DFT results

- YCo2Ga2 (space group I4/mmm): r²SCAN log moment slope with log volume 2.62, hydrostatic bulk modulus 97.3 GPa
- Fm-3m HfO2(110) on F-43m ZnTe(110): r²SCAN+rVV10 with HSE06 band edges valence offset (film less substrate) -2.59 eV, conduction offset (film less substrate) 0.81 eV
- Zr2Ti3Ge4 (space group Pnma), (111) surface: r²SCAN surface energy 2.00 J/m²
- orthorhombic Mn2 O8 Sr3 Yb1 (space group Amm2): r²SCAN+U plasma frequency 1.69 eV, rms Fermi velocity 1.56 ×10⁵ m/s, resistivity times mean free path 59.1 ×10⁻¹⁶ Ω m², lowest plasma frequency 0.08 eV, highest plasma frequency 2.11 eV, resistivity times mean free path along best axis 37.8 ×10⁻¹⁶ Ω m²
- orthorhombic Cu1 Pt1 Ta1 (space group Pnma), (100) surface: r²SCAN work function 4.70 eV
- tetragonal Al2 Ni9 Ru1 (space group P4/mmm): r²SCAN reflectance (450 nm) 63 %, reflectance (550 nm) 67 %, reflectance (633 nm) 69 %, reflectance (650 nm) 69 %
- ScCo2 (space group P63/mmc): r²SCAN states at the Fermi level 0.83 per eV per atom
- tetragonal Mn2 P2 Ta1 (space group I4/mmm): SevenNet-l3i5 (machine-learned potential) (remark: doubtful: it relaxed to a cell whose proportions differ from the given one's by over 8%) volume 13.1 Å³ per atom